Computed values

crystal, space group, theory, result
SnMoW, No. 139, r2SCAN, lowest optical phonon at the zone centre (negative if imaginary) 66.04 cm⁻¹
HfTl2F6, No. 164, r2SCAN, volume 17 Å³ per atom